crystal	symmetry	theory	result	measured
GaAu3Ca	Pa-3, No. 205	r2SCAN meta-GGA	energy above hull 0.0 meV/atom; cohesive energy 3.65 eV/atom; states at Fermi level 0.32 per eV per atom; unenhanced Sommerfeld coefficient 3.80 mJ/(mol K²); density 11.97 g/cm³; formation energy with spin-orbit coupling -0.620 eV/atom	-
Ta4PdS8	P63/mmc, No. 194	r2SCAN meta-GGA	energy above hull 0.0 meV/atom; cohesive energy 5.72 eV/atom; states at Fermi level 0.46 per eV per atom; unenhanced Sommerfeld coefficient 14.0 mJ/(mol K²); density 7.49 g/cm³; formation energy with spin-orbit coupling -1.129 eV/atom	-
ZnNi2Mn	Fm-3m, No. 225	r2SCAN meta-GGA	energy above hull 0.0 meV/atom; cohesive energy 3.78 eV/atom; states at Fermi level 0.25 per eV per atom; unenhanced Sommerfeld coefficient 2.40 mJ/(mol K²); density 8.30 g/cm³	-
InSb2Se	Pm, No. 6	r²SCAN+rVV10	energy above hull 91 meV/atom; cohesive energy 2.97 eV/atom; states at Fermi level 0.30 per eV per atom; unenhanced Sommerfeld coefficient 2.80 mJ/(mol K²); density 6.37 g/cm³; formation energy with spin-orbit coupling -0.235 eV/atom	-
Zn6Pd6Y	Immm, No. 71	r2SCAN meta-GGA	energy above hull 58 meV/atom; cohesive energy 3.48 eV/atom; states at Fermi level 0.38 per eV per atom; unenhanced Sommerfeld coefficient 11.7 mJ/(mol K²); density 9.44 g/cm³	-
Zn2CoZr	Cmcm, No. 63	r2SCAN meta-GGA	energy above hull 107 meV/atom; cohesive energy 3.52 eV/atom; states at Fermi level 0.70 per eV per atom; unenhanced Sommerfeld coefficient 6.64 mJ/(mol K²); density 7.72 g/cm³	-
Y3Rh2Ir	P4/mmm	r2SCAN meta-GGA	energy above hull 11 meV/atom; cohesive energy 5.94 eV/atom; states at Fermi level 0.36 per eV per atom; unenhanced Sommerfeld coefficient 5.04 mJ/(mol K²); density 9.22 g/cm³; formation energy with spin-orbit coupling -0.864 eV/atom	-
NbLa6O12	R-3, No. 148	r2SCAN meta-GGA	energy above hull 51 meV/atom; cohesive energy 6.86 eV/atom; states at Fermi level 0.52 per eV per atom; unenhanced Sommerfeld coefficient 23.2 mJ/(mol K²); density 6.08 g/cm³	-
Mn6O11F	C2, No. 5	r²SCAN+U	energy above hull 28 meV/atom; states at Fermi level 0.11 per eV per atom; unenhanced Sommerfeld coefficient 4.7 mJ/(mol K²); density 5.08 g/cm³	-
VCr3AlTe8	R3m, No. 160	r²SCAN+rVV10	energy above hull 30 meV/atom; cohesive energy 3.53 eV/atom; states at Fermi level 0.18 per eV per atom; unenhanced Sommerfeld coefficient 5.5 mJ/(mol K²); density 5.96 g/cm³; formation energy with spin-orbit coupling -0.457 eV/atom	-
Sr5O14P3	P63/m, No. 176	r2SCAN meta-GGA	energy above hull 0.0 meV/atom; cohesive energy 5.64 eV/atom; states at Fermi level 0.07 per eV per atom; unenhanced Sommerfeld coefficient 3.3 mJ/(mol K²); density 4.16 g/cm³	-
AuPt6Mo	P4/mmm, No. 123	r2SCAN meta-GGA	energy above hull 27 meV/atom; cohesive energy 5.56 eV/atom; states at Fermi level 0.85 per eV per atom; unenhanced Sommerfeld coefficient 16.00 mJ/(mol K²); density 19.59 g/cm³; formation energy with spin-orbit coupling -0.157 eV/atom	-
Co3Si4	C2/m, No. 12	r2SCAN meta-GGA	energy above hull 235 meV/atom; cohesive energy 4.90 eV/atom; states at Fermi level 0.59 per eV per atom; unenhanced Sommerfeld coefficient 9.80 mJ/(mol K²); density 5.54 g/cm³	-
Al7Zn3	C2/m, No. 12	r2SCAN meta-GGA	energy above hull 42 meV/atom; cohesive energy 2.91 eV/atom; states at Fermi level 0.35 per eV per atom; unenhanced Sommerfeld coefficient 8.2 mJ/(mol K²); density 4.09 g/cm³	-
PdSe	P42/mmc, No. 131	r2SCAN meta-GGA	energy above hull 34 meV/atom; cohesive energy 3.67 eV/atom; states at Fermi level 0.19 per eV per atom; unenhanced Sommerfeld coefficient 0.92 mJ/(mol K²); density 7.04 g/cm³	PdSe (P42/m): density = 7.8 g/cm³
AuNbHf2	P4/mmm, No. 123	r2SCAN meta-GGA	energy above hull 58 meV/atom; cohesive energy 5.93 eV/atom; states at Fermi level 0.88 per eV per atom; unenhanced Sommerfeld coefficient 8.24 mJ/(mol K²); density 13.78 g/cm³; formation energy with spin-orbit coupling -0.307 eV/atom	-